Cs$_{2}$TlYbF$_{6}$ (space group Fm$\bar{3}$m, No. 225)
functional: r2SCAN meta-GGA
E_above_hull: 9 meV atom⁻¹
cohesion energy: 4.30 eV per atom
density: 5.72 g/cm^3
E$_{form}$ (SOC): -3.219 eV per atom